Computed values

Crystal; Symmetry; Case; Method; Remark; Electron effective mass m* [m₀]
Si2N2O; Cmc21; +3.6% shear strain between [100] and [010]; TASK; -; 0.47
AlGaSeS; Pm; -; SCAN+rVV10; doubtful: the cell isn't fully relaxed; 0.49
CaInP; Pnma; -; r²SCAN+rVV10; -; 0.92
BaSnF₆; R3̄m; -; r²SCAN; -; 0.64
Mg₂YBiO₆; R3; -; TASK; -; 0.79
Sr₄Ca₄Mn₇TiO₂₄; Cm; -; r²SCAN+U; -; 0.50
BaAu₂GeSeS₃; P1; -; r²SCAN+rVV10; -; 0.33
RbKBaSrBr₆; R3; -; LAK; -; 0.41
Y₂S₃; C2/c; -; r²SCAN+rVV10; -; 0.54
Tutton salt K₂Mg(SeO₄)₂·6H₂O; -; -; r²SCAN; -; 0.65
BaTi6O12; P-1; -; r²SCAN+U; -; 5.40
CsBiCr₂O₈; C2/m; -; r²SCAN; -; 1.40